Simulation summary

Within HSE06 hybrid DFT, a pair made of a F interstitial defect and S replacing O in monoclinic hafnium(IV) oxide (remark: S_O–F_i(+6) can rearrange into a lower defect; S_O–F_i(+6) may not be converged; S_O–F_i can rearrange into a lower defect) is found to have a total magnetic moment in charge state +6 of 1 μB.